Crystal & Symmetry & Case & Theory & Remark & Surface energy [J/m²] \\
\hline
CsYCd2Te4 & C2/m & (001) surface & r²SCAN+rVV10 & may be polar & 0.44 \\
NaSrYWO$_6$ & P2$_1$ & (11-1) face & DFT (r2SCAN) & - & 1.16 \\
RbAuS$_3$ & C2/c & (010) face & r²SCAN+rVV10 & - & 0.19 \\
SmCuSb$_2$ & P4/nmm & (201) face & DFT (r2SCAN) & - & 0.87 \\